Simulation summary

La3IrPt in C2/m
functional: DFT (r2SCAN)
total DOS at the Fermi energy calculated with SOC: 0.69 per eV per atom
SOC-corrected cohesive energy: 5.48 eV/atom

ZnTl2Se4 in I-4
functional: DFT-PBEsol
wavenumber of the lowest-lying optical phonon at the Brillouin zone centre (negative if imaginary): 48.77 cm-1
direction-averaged lattice contribution to the thermal conductivity at 300 K: 2.144 W m-1 K-1
phonon thermal conductivity κph in the plane normal to c at 300 K: 2.147 W m-1 K-1
phonon thermal conductivity along the c-axis at 300 K: 2.138 W m-1 K-1
average κL at 300 K (isotopically pure): 2.167 W m-1 K-1